Computed values

Ca5AgGa2 (No. 140) was studied in r²SCAN, where its average Bader charge of Ca equals 1.27 e, its average Bader charge of Ag equals -2.16 e and its average Bader charge of Ga equals -2.09 e.

Within r²SCAN, Zr4C3N (No. 221) is found to have an average Bader charge of Zr of 2.02 e, an average Bader charge of C of -2.06 e and an average Bader charge of N of -1.89 e.

LiClO4·3H2O (No. 186) was studied in r2SCAN+rVV10, where its average Bader charge of Li equals 0.91 e, its average Bader charge of H equals 0.62 e, its average Bader charge of Cl equals 3.32 e and its average Bader charge of O equals -1.14 e.

Y2IrPd (No. 225) was studied in r²SCAN, where its average Bader charge of Y equals 1.67 e, its average Bader charge of Ir equals -2.07 e and its average Bader charge of Pd equals -1.26 e.